Task: estimate the DFT (r2SCAN) result for BaSrNi2Sn2 (space group P21/m) (2 + 2 superlattice).
Answer: mean shortest distance from Ba to any other atom 2.968 Å and mean shortest distance from Sr to any other atom 2.933 Å